## ordered BeS0.2Te0.8 [Imm2]
r²SCAN results
hole mass (harmonic mean over directions): 0.351 m_e

## marcasite-type ruthenium diphosphide [Pnnm], (1 1 0) face, P-terminated, with P and 2 Ru beneath
r²SCAN results
calculated gap at face: 0.00 eV

## BaSrPdO4 [I4mm]
r²SCAN results
plasma frequency: 1.69 eV
rms Fermi velocity: 2.31 ×10⁵ m/s
resistivity times mean free path: 59.9 ×10⁻¹⁶ Ω m²
lowest plasma frequency: 0.20 eV
highest plasma frequency: 2.07 eV
resistivity times mean free path along best axis: 40.7 ×10⁻¹⁶ Ω m²

## Al5O3N3 [Pmm2]
r²SCAN results
elastic constant (C11): 358 GPa
elastic constant (C12): 17.1 GPa
elastic constant (C13): 113 GPa
elastic constant (C22): 266 GPa
elastic constant (C23): 76.3 GPa
elastic constant (C33): 188 GPa

## In2Se [I41/amd]
r2SCAN+rVV10 results
mean interband ε2 from 800 to 2500 nm: 21

## Rb3ScCr2Se6 [C2/m]
r2SCAN+rVV10 results
electrons per atom (filled shells, Rb 4p): 6.0
band centre from the valence band top (filled shells, Rb 4p): -11.41 eV
electrons per atom (filled shells, Sc 3d): 1.6
electrons per atom (filled shells, Cr 3d): 4.7
band centre from the valence band top (filled shells, Cr 3d): -1.94 eV
electrons per atom (filled shells, Se 4p): 4.9

## Ni2FeO4 [Fd-3m]
r2SCAN+U results
wavelength (dip in reflectance): 620 nm
reflectance (dip in reflectance): 13 %

## Rh2HfIn [I4/mmm]
r²SCAN results
remark: metallic, and in good metals electrons carry most of the heat
bulk over shear modulus: 2.33
longitudinal sound speed: 4.91 km/s
transverse sound speed: 2.57 km/s
mean sound speed: 2.87 km/s
Debye temperature: 335 K
minimum lattice thermal conductivity: 0.86 W/(m K)

## Ba2CaB6O12 [R-3], T = 300 K
r²SCAN results
lattice thermal conductivity (a): 2.1 W/(m K)
lattice thermal conductivity (b): 2.1 W/(m K)
lattice thermal conductivity (c): 1.9 W/(m K)

## Zr2RhGe2 [P4/mbm]
r²SCAN results
states at the Fermi level per eV per atom of its element (Zr 4d): 0.75
states at the Fermi level per eV per atom of its element (Rh 4d): 0.64
states at the Fermi level per eV per atom of its element (Ge 4s): 0.019
states at the Fermi level per eV per atom of its element (Ge 4p): 0.10

## CaMgSn [P4/nmm]
r²SCAN results
lattice constant a: 4.625 Å
lattice constant c: 7.705 Å
density: 3.689 g/cm³
mean distance to the nearest neighbour: 3.053 Å

## Ce(AsO4)F [Pnma], electrons
r2SCAN + SOC results
remark: The undoped crystal's own electrons and holes change the coefficient by 10 μV/K or more up to 10¹⁸ per cm³ at 900 K, and the second set's often at heavier doping and lower temperature too. Those values hang on the gap, and on giving electrons and holes the same relaxation time. r2SCAN usually makes a gap too narrow; The electrons are so heavy that they may hop rather than move in bands, which the calculation assumes
Seebeck coefficient at 600 K (doping 1e+18 per cm³): -934 μV/K
Seebeck coefficient at 600 K (doping 1e+19 per cm³): -736 μV/K
Seebeck coefficient at 600 K (doping 1e+20 per cm³): -538 μV/K
Seebeck coefficient at 600 K (doping 1e+21 per cm³): -339 μV/K

## Zr2Mn3Al [P6_3/mmc]
r²SCAN results
bulk modulus: 90 GPa

## H3O2 [C2/c]
r2SCAN+rVV10 results
energy above hull: 103 meV/atom
cohesive energy: 3.41 eV/atom
density: 1.52 g/cm³

## AgAuO2 [P2_1/c], vacancy on the silver sublattice (VAg), host decomposition products as atomic reservoirs
r2SCAN with HSE06 band edges results
formation energy with Fermi level at valence band top (charge 0): 1.76 eV
formation energy with Fermi level at valence band top (charge -1): 1.88 eV

## MgGaAlO4 [P4_122]
r²SCAN results
bulk over shear modulus: 1.78
longitudinal sound speed: 8.90 km/s
transverse sound speed: 5.05 km/s
mean sound speed: 5.61 km/s
Debye temperature: 783 K
minimum lattice thermal conductivity: 2.3 W/(m K)

## Cd4HgS4Se [R3m]
GGA-PBEsol results
remark: without LO-TO splitting
top optical phonon: 291 cm⁻¹

## Li2HgGeS3Se [Cm]
GGA-PBEsol results
energy of formation: -0.73 eV per atom

## R-3m Ba3Nb2O8(0001) on C2/m NiPS3(001)
r2SCAN+rVV10 with HSE06 band edges results
valence offset (film less substrate): 1.07 eV
conduction offset (film less substrate): 4.27 eV

## HfMoSi [Pnma], (101) surface
r²SCAN results
remark: on (101), N next to Hf and Mo, H to Mo
barrier to splitting adsorbed NH3 in r2SCAN: 0.68 eV
transition-state energy for splitting NH3 in r2SCAN: -0.694 eV

## rhenium hexafluoride [Pnma]
r2SCAN+rVV10 results
energy of formation: -2.36 eV per atom

## PrTl [Pm-3m]
r²SCAN results
absorption of a small sphere in water (400 to 700 nm): 17 μm²/μm³
absorption of a small sphere in water (700 to 1350 nm): 3.7 μm²/μm³

## K3SeO4H [P-43m]
SG4 results
remark: without LO-TO splitting
top optical phonon: 822 cm⁻¹

## Mg2Ir5AlB2 [P4/mbm], (1 1 0) face, terminated by 2 Al, with MgIr2 beneath
r²SCAN results
work function: 3.94 eV